Task: estimate the r2SCAN+rVV10 result for Tl5AcSe4 (space group C2/m).
Answer: distance to the next valence band 0.27 eV

Q: What does r2SCAN meta-GGA give for Na<sub>2</sub>PtS<sub>3</sub> (space group C2/m, No. 12)?
A: The distance to the next valence band is 0.09 eV.

Q: What does r2SCAN meta-GGA give for scheelite-type silver pertechnetate?
A: The distance to the next valence band is 0.05 eV.

Task: estimate the r2SCAN+rVV10 result for C<sub>6</sub>H<sub>3</sub>Li<sub>2</sub>N<sub>3</sub>O<sub>7</sub> (space group P2<sub>1</sub>, No. 4).
Answer: distance to the next valence band 0.00 eV